{"compound": "rhombohedral Lu6WO12", "space_group": "R-3, #148", "system": "interstitial hydrogen", "method": "r2SCAN with HSE06 band edges", "unpaired electron count at charge +1": 0.00, "unpaired electron count at charge 0": 1, "unpaired electron count at charge -1": 0.00}